DFT results

According to r2SCAN+rVV10, monoclinic Rb₂PbBi₂ in C2/m has an average Bader charge of Rb of 0.72 e, an average Bader charge of Pb of -0.05 e and an average Bader charge of Bi of -0.69 e. At the r2SCAN+U level, monoclinic RbK₂PuF₆ in P2₁/c shows an average Bader charge of Rb of 0.91 e, an average Bader charge of K of 0.90 e, an average Bader charge of Pu of 2.27 e and an average Bader charge of F of -0.83 e. At the r2SCAN level, rhombohedral Sc₂IrZn₁₆ in R3m shows an average Bader charge of Sc of 1.55 e, an average Bader charge of Ir of -1.26 e and an average Bader charge of Zn of -0.12 e. At the r2SCAN level, orthorhombic Mo₅Pt₃ in Cmmm shows an average Bader charge of Mo of 0.62 e and an average Bader charge of Pt of -1.03 e.